First-principles data

Task: estimate the r2SCAN meta-GGA result for VNb2CN2 [P3m1].
Answer: unit cell volume (Z = 1) 61.43 Å³

Task: estimate the AM05 result for Cu3IBr2 [P-3m1].
Answer: cell volume V 118.2 Å³, number of atoms in the cell 6 and volume per atom 19.70 Å³